{"compound": "Zr2PS2", "space_group": "R-3m, no. 166", "method": "DFT (r2SCAN)", "unit cell volume (hexagonal axes, Z = 3) [Å³]": 325.8}
{"compound": "SnNi2Lu6", "space_group": "Immm, no. 71", "method": "DFT (r2SCAN)", "cell volume V (Z = 4) [Å³]": 839.5}
{"compound": "ordered Ga0.75Al0.25N", "space_group": "P-43m, no. 215", "method": "r2SCAN+D3(BJ)", "unit cell volume [Å³]": 90.26, "number of atoms in the cell": 8}
{"compound": "Mg3S2Se", "space_group": "R3m", "method": "PET-OMat-S (machine-learned potential)", "cell volume V (hexagonal axes) [Å³]": 438.1, "number of formula units Z": 3, "volume per atom [Å³]": 24.34}
{"compound": "HfTi5N6", "space_group": "P-6m2", "method": "DFT (PBEsol)", "unit-cell volume [Å³]": 115.9, "number of atoms in the cell": 12}
{"compound": "Ga4NSb3", "space_group": "P-43m", "method": "DFT (PBEsol)", "cell volume V [Å³]": 186.1, "number of formula units Z": 1}
{"compound": "BiSnLi2", "space_group": "P4/mmm, no. 123", "method": "r2SCAN+rVV10", "unit-cell volume (4 atoms) [Å³]": 88.60}
{"compound": "VMn2O6", "space_group": "P2_1, no. 4", "method": "r2SCAN+U", "unit cell volume (Z = 2) [Å³]": 170.8, "volume per atom [Å³]": 9.490}
{"compound": "Ag2RaSiS4", "space_group": "I222, no. 23", "method": "DFT (PBEsol)", "volume of the conventional unit cell (16 atoms) [Å³]": 368.8, "volume per atom [Å³]": 23.05}
{"compound": "Pb2H2O2ClBr", "space_group": "P3m1", "method": "DFT (r2SCAN)", "unit cell volume (8 atoms) [Å³]": 155.9}
{"compound": "AlSc3O", "space_group": "Pm-3m, no. 221", "method": "DFT (r2SCAN)", "unit cell volume [Å³]": 83.50, "number of atoms in the cell": 5}
{"compound": "Zn2CdTe3", "space_group": "Imm2, no. 44", "method": "PET-OMat-S (machine-learned potential)", "unit-cell volume [Å³]": 379.9, "number of formula units Z": 2}
{"compound": "BaTeO3", "space_group": "R3c", "method": "r2SCAN+rVV10", "volume of the unit cell (hexagonal axes, 30 atoms) [Å³]": 517.8}
{"compound": "Ga4Ti2Tb", "space_group": "I4/mmm, no. 139", "method": "revTPSS", "conventional cell volume (14 atoms) [Å³]": 241.2, "volume per atom [Å³]": 17.23}
{"compound": "Zr4Se5S3", "space_group": "Cm", "method": "rev-vdW-DF2", "volume of the conventional unit cell [Å³]": 579.4, "number of formula units Z": 2}
{"compound": "Al3NaSb2Se2", "space_group": "P-4m2, no. 115", "method": "r2SCAN+rVV10", "unit cell volume [Å³]": 224.8, "number of atoms in the cell": 8}